crystal	theory	unit cell volume [Å³]	number of formula units Z
galena (lead monosulfide)	rVV10	219.1	4